amorphous 40.4MgO–36SiO<sub>2</sub>–12.4Al<sub>2</sub>O<sub>3</sub>–11.2TiO<sub>2</sub> (mol%) by r²SCAN (remark: a learned potential made the glass) → form. energy -2.992 eV/atom
a-Ge<sub>35</sub>S<sub>65</sub> by r2SCAN+D3 (remark: a learned potential made the glass) → form. energy -0.274 eV/atom
a-Ge<sub>26</sub>Te<sub>74</sub> by r2SCAN+D3 (remark: a learned potential made the glass) → form. energy 0.066 eV/atom